Simulation summary

According to DFT-LDA, tetragonal Ca<sub>4</sub>NiO<sub>3</sub> (P4mm, tetragonal) has a total magnetic moment of 0.00 μB per formula unit.
At the r2SCAN+U level, trigonal MnPtSO<sub>6</sub> (P-31c, trigonal) shows a total magnetic moment of 0.00 μB per formula unit.
According to DFT (r2SCAN), LuYAl6 (P4/mmm) has a total magnetic moment of 0.00 μB per formula unit.
At the r2SCAN+rVV10 level, orthorhombic HgZn<sub>4</sub>TeSe<sub>4</sub> (Imm2, orthorhombic) shows a total magnetic moment of 0.00 μB per formula unit.
At the DFT (r2SCAN) level, tetragonal FeCuN (P4/nmm, tetragonal) (remark: another spin order may be lower) shows a total magnetic moment of 3.61 μB per formula unit.
According to DFT (r2SCAN), cubic HfFeCu<sub>4</sub> (F-43m, cubic) (remark: another spin order may be lower) has a total magnetic moment of 2.01 μB per formula unit.
According to DFT (r2SCAN), tetragonal BaRe<sub>2</sub>O<sub>8</sub> (I-4, tetragonal) has a total magnetic moment of 0.00 μB per formula unit.
At the DFT (r2SCAN) level, tetragonal FeRu<sub>2</sub>Rh<sub>9</sub> (P4/mmm, tetragonal) shows a total magnetic moment of 0.00 μB per formula unit.
According to r2SCAN+D4, orthorhombic Zn<sub>2</sub>MoO<sub>4</sub> (Imm2, orthorhombic) has a total magnetic moment of 0.00 μB per formula unit.
According to DFT (PBE), AlBiMn4Pd2 (Cm) (remark: not the ground state) has a total magnetic moment of 13.81 μB per formula unit.
At the DFT (r2SCAN) level, trigonal Rh<sub>2</sub>MoO<sub>6</sub> (P-31m, trigonal) shows a total magnetic moment of 0.00 μB per formula unit.
At the r2SCAN+rVV10 level, Cs3AlP2 (C2/m) shows a total magnetic moment of 0.00 μB per formula unit.
According to DFT (r2SCAN), tetragonal Ti<sub>2</sub>Mn<sub>4</sub>Pd<sub>2</sub>Au (I4/mmm, tetragonal) has a total magnetic moment of 0.00 μB per formula unit.
At the SCAN level, Lu2O3 (Ia-3) shows a total magnetic moment of 0.00 μB per formula unit.
At the PBE+U level, GdRh4In2Ge4 (I-42m) shows a total magnetic moment of 0.00 μB per formula unit.
According to DFT (r2SCAN), HfTi5Cr6C9 (Cm) has a total magnetic moment of 0.01 μB per formula unit.